Simulation summary

[r2SCAN] AlCuPt (Fdd2): unit cell volume (24 atoms) = 324.2 Å³, volume per atom = 13.51 Å³
[PBE] A15 IrV3: unit cell volume = 109.5 Å³, number of atoms in the cell = 8
[r²SCAN+U] Li4MnO4 (P-1): unit cell volume (Z = 2) = 162.5 Å³
[r2SCAN] FeIr8 (I4/mmm): unit cell volume (Z = 2) = 252.2 Å³, volume per atom = 14.01 Å³
[r2SCAN] PdCa3Ba (Pm-3m): unit cell volume (5 atoms) = 194.7 Å³
[PET-OMAD-S (machine-learned potential)] InGa2P2Bi (Cm): unit cell volume = 300.5 Å³, number of atoms in the cell = 12
[PET-OMat-S+D3(BJ) (machine-learned potential)] CaLi4As2 (R-3m): unit cell volume (hexagonal axes) = 353.3 Å³, number of formula units Z = 3, volume per atom = 16.82 Å³
[r²SCAN+rVV10] LuSc5Au6Sb8 (P1): unit cell volume = 889.6 Å³, number of formula units Z = 2
[HSE06] Be2Zn3CdTe6 (P1): unit cell volume = 329.4 Å³, number of formula units Z = 1
[PET-OMat-S (machine-learned potential)] Hf2Zr2CN3 (Pmm2): unit cell volume (8 atoms) = 97.04 Å³
[r²SCAN+SOC] MgGeSi2N4 (I-4): unit cell volume = 182.5 Å³, number of atoms in the cell = 16
[LDA] Fe3Mn3Si2 (P-6m2) (remark: doubtful): unit cell volume (8 atoms) = 82.68 Å³